DFT results

With r²SCAN+rVV10, we obtain for Ge9Sn (P2/c) a D_calc of 5.41 g/cm³, an E_hull (compound itself excluded from the hull) of 20 meV atom⁻¹ and a cohesion energy of 3.98 eV/atom.

With r2SCAN meta-GGA, we obtain for AlP (Ima2) a D_calc of 2.08 g/cm³ and a cohesion energy of 4.10 eV/atom. Measurements on AlP (F-43m) find a cohesive energy of 4.26 eV per atom (bulk 3D crystal). Measurements on AlP (cubic, F-43m) find a density of 2.4 g/cm³ (300 K).

Calculations on GeHf3O8 (I-42m) with r2SCAN meta-GGA yield a D_calc of 9.43 g/cm³, an E_hull (compound itself excluded from the hull) of 12 meV atom⁻¹ and a cohesion energy of 7.11 eV/atom.

With r2SCAN meta-GGA, we obtain for FeMnSn (P-3m1) a D_calc of 8.15 g/cm³, an E_hull (compound itself excluded from the hull) of 142 meV atom⁻¹, a cohesion energy of 3.61 eV/atom and a Fermi-level density of states of 0.49 per eV per atom.

With r²SCAN+rVV10, we obtain for ZnTe (F-43m) a D_calc of 5.70 g/cm³, an E_hull (compound itself excluded from the hull) of -363 meV atom⁻¹ and a cohesion energy of 2.63 eV/atom. In experiments on ZnTe (F-43m), the density is 5.636 g/cm³ (zincblende) and the cohesive energy is 109 kcal/mol, or 2.36 eV per atom.

Calculations on melt-quenched amorphous Zr–W–Si (66 at.% Zr, 16 at.% W and 18 at.% Si) with r2SCAN meta-GGA (remark: a learned potential made the glass) yield a material density of 7.728 g/cm³, a mean coordination number (MCN) of 12.137, an average distance between bonded atoms of 3.072 angstrom and an E_form of -0.183 eV/atom.

Calculations on CeO4Th (R-3m) with r2SCAN meta-GGA yield a D_calc of 8.60 g/cm³, an E_hull (compound itself excluded from the hull) of 9 meV atom⁻¹ and a cohesion energy of 7.49 eV/atom.

Calculations on Sc7Ti22TaW3N33 (Cm) with r2SCAN meta-GGA yield a D_calc of 6.49 g/cm³, a cohesion energy of 6.67 eV/atom and a Fermi-level density of states of 0.29 per eV per atom.

With r²SCAN+rVV10, we obtain for Al4F30In4MgNi (P-1) a D_calc of 4.33 g/cm³, an E_hull (compound itself excluded from the hull) of 14 meV atom⁻¹ and a cohesion energy of 4.67 eV/atom.

With r2SCAN meta-GGA, we obtain for Mg2O6SrTe (C2/m) a D_calc of 4.25 g/cm³, an E_hull (compound itself excluded from the hull) of 62 meV atom⁻¹ and a cohesion energy of 4.83 eV/atom.

With r2SCAN meta-GGA, we obtain for CaO11Ta4 (P6_322) a D_calc of 7.58 g/cm³, an E_hull (compound itself excluded from the hull) of -13 meV atom⁻¹ and a cohesion energy of 7.29 eV/atom. When it is measured, the density is 7.58 g/cm³ (directly measured density).

Calculations on Pd25Te8Ti5 (I4/m) with r2SCAN meta-GGA yield a D_calc of 8.34 g/cm³, a cohesion energy of 4.27 eV/atom and a Fermi-level density of states of 0.358 per eV per atom.